Calculations on triclinic CsScGeBr₃Cl₃ in P1, no. 1 with PET-MAD-S 1.6 (machine-learned potential) yield a G_VRH of 4.90 GPa, an isotropic Young's modulus in the Voigt–Reuss–Hill (VRH) scheme of 13.23 GPa, a Poisson's ratio νH in the Hill approximation of 0.349, a polycrystalline P-wave velocity of 2.634 km/s, a transverse wave speed cT in a polycrystalline solid of 1.268 km/s and a Debye temperature ΘD from the average sound velocity of 128.4 K.